{"compound": "Cu4 Te4 Ti1", "space_group": "I-42m, tetragonal", "method": "r2SCAN meta-GGA", "cell volume V (18 atoms) [Å³]": 427.7}
{"compound": "As1 N1 O1 Th2", "space_group": "P3m1, trigonal", "method": "r2SCAN meta-GGA", "unit-cell volume [Å³]": 99.75, "number of atoms in the cell": 5}
{"compound": "Al3 Cu1 Hf3 Si2", "space_group": "P-62m, hexagonal", "method": "SCAN+rVV10", "cell volume V [Å³]": 142.2, "number of formula units Z": 1, "volume per atom [Å³]": 15.80}
{"compound": "Al1 Hf1 Ni1", "space_group": "P-62m, hexagonal", "method": "CHGNet 0.3.0 (machine-learned potential)", "remark": "doubtful: it relaxed to a cell whose proportions differ from the given one's by over 8%", "unit cell volume [Å³]": 140.4, "number of atoms in the cell": 9}
{"compound": "VZn2", "space_group": "P6/mmm", "method": "DFT-LDA", "remark": "not the ground state; doubtful", "cell volume (Z = 1) [Å³]": 38.87, "volume per atom [Å³]": 12.96}
{"compound": "Ge2 Pd2 Th1", "space_group": "I4/mmm, tetragonal", "method": "r2SCAN meta-GGA", "cell volume (10 atoms) [Å³]": 189.4}
{"compound": "FeCo2Mn", "space_group": "P4mm", "method": "DFT (PBE)", "remark": "doubtful", "unit cell volume [Å³]": 43.81, "number of atoms in the cell": 4, "volume per atom [Å³]": 10.95}
{"compound": "Pt2 Sc2 Zn1", "space_group": "C2/m, monoclinic", "method": "HSE06 hybrid DFT", "unit cell volume (Z = 2) [Å³]": 181.3}
{"compound": "Al3 As1 In2 Sb4", "space_group": "R3m, rhombohedral", "method": "BLYP", "conventional cell volume (hexagonal axes) [Å³]": 1003, "number of atoms in the cell": 30}
{"compound": "As1 Bi1 Pd2", "space_group": "P-6m2, hexagonal", "method": "DFT (PBE)", "unit cell volume (4 atoms) [Å³]": 82.51, "volume per atom [Å³]": 20.63}
{"compound": "Fe9Co4", "space_group": "I4/m", "method": "r2SCAN meta-GGA", "volume of the unit cell (26 atoms) [Å³]": 299.3}
{"compound": "Cl2 Cu1 Na1", "space_group": "R-3m, rhombohedral", "method": "DFT (PBEsol)", "conventional cell volume (hexagonal axes) [Å³]": 221.2, "number of formula units Z": 3, "volume per atom [Å³]": 18.44}